Computed values

Formula; Space group; Functional; Result
BiCmO3; C2/m; r2SCAN; "hole effective mass along the b axis 6.2 m_e; hole band mass in a direction inclined at 6° to [001] 11 m_e"
Cl4NaNbO; C2; r2SCAN+rVV10; "hole band mass in a direction inclined at 8° to [001] 1.2 m_e; valence-band hole effective mass at an angle of 8° to the reciprocal axis a* 12 m_e; hole effective mass along the b axis 34 m_e"
CoF3 (cobalt(III) fluoride); I4/mcm; r2SCAN+U; hole effective mass m_h* in the (001) plane 11 m_e
B2F2O3Pb; P31m; r2SCAN; "hole effective mass m_h* in the (001) plane 3.5 m_e; c-axis hole effective mass 1.6 m_e"
Br2In2O5Sr3; I4/mmm; r2SCAN+rVV10; hole effective mass m_h* in the (001) plane 0.53 m_e
La2LuO7Sb; Imma; r2SCAN; "m_h* along a 0.63 m_e; hole effective mass along the b axis 3.1 m_e; c-axis hole effective mass 6.9 m_e"
C21H14F2OS; P21; r2SCAN+rVV10; "hole band mass in a direction inclined at 2° to [001] 2.8 m_e; hole effective mass along the b axis 4.6 m_e; valence-band hole effective mass at an angle of 2° to the reciprocal axis a* 38 m_e"
ScCl3 (scandium(III) chloride); R-3; r2SCAN+rVV10; "hole effective mass m_h* in the (001) plane 4.9 m_e; c-axis hole effective mass 0.85 m_e"
CuCrO2 (cuprous chromite); C2/m; r2SCAN+U; "hole effective mass along the b axis 2.1 m_e; m_h* (6° from a) 2.7 m_e; hole effective mass m_h* at 6° from the (001) normal 16 m_e"
C14H7NaO8; P-1; r2SCAN+rVV10; "m_h* (7° from a) 2.9 m_e; effective mass of holes at 13° to the ac-plane normal 16 m_e; hole effective mass m_h* at 5° from the (001) normal 46 m_e"
Ba3O12U4; C2/m; r2SCAN+U; "hole effective mass m_h* at 3° from the (001) normal 14 m_e; m_h* (3° from a) 38 m_e"
Ba2FeO4; Pnma; r2SCAN+U; "hole effective mass along the b axis 22 m_e; m_h* along a 38 m_e; c-axis hole effective mass 46 m_e"
Ba3Er4O9; R32; r2SCAN; "hole effective mass m_h* in the (001) plane 5.2 m_e; c-axis hole effective mass 1.9 m_e"
CrNiO12V4; P1; r2SCAN+U; "hole band mass in a direction inclined at 9° to [001] 1.4 m_e; valence-band hole effective mass at an angle of 17° to the reciprocal axis a* 6.7 m_e; hole mass m_h along the reciprocal axis b* 28 m_e"
Gd2MoO6; I-42m; r2SCAN; "hole effective mass m_h* in the (001) plane 1.8 m_e; c-axis hole effective mass 45 m_e"
AcRhH6; R-3m; r2SCAN; "hole effective mass m_h* in the (001) plane 0.78 m_e; c-axis hole effective mass 0.56 m_e"
Cs2NdTbS4; P-3m1; r2SCAN+rVV10; "hole effective mass m_h* in the (001) plane 1.1 m_e; c-axis hole effective mass 7.4 m_e"
BaNiS2; Cmcm; r2SCAN; "c-axis hole effective mass 1.1 m_e; m_h* along a 5.9 m_e"
HfI2N2Zr; Pmm2; r2SCAN+rVV10; "m_h* along a 0.18 m_e; c-axis hole effective mass 1.4 m_e; hole effective mass along the b axis 1.8 m_e"
Br3FrTi; C2/m; r2SCAN+U+rVV10; "m_h* along a 7.5 m_e; hole effective mass along the b axis 22 m_e"
Ba2Cu2PaSe5; C2/m; r2SCAN+rVV10; "hole effective mass along the b axis 19 m_e; hole band mass in a direction inclined at 3° to [001] 20 m_e"
CsNp3Rb2S8; R3m; r2SCAN+rVV10; "hole effective mass m_h* in the (001) plane 13 m_e; c-axis hole effective mass 23 m_e"
Ge7Si9; P1; r2SCAN; "m_h* (14° from a) 0.22 m_e; hole effective mass m_h* at 15° from the (001) normal 0.31 m_e; effective mass of holes at 6° to the ac-plane normal 0.39 m_e"
CrMn3O6; R-3; r2SCAN+U; "hole effective mass m_h* in the (001) plane 6.3 m_e; c-axis hole effective mass 2.7 m_e"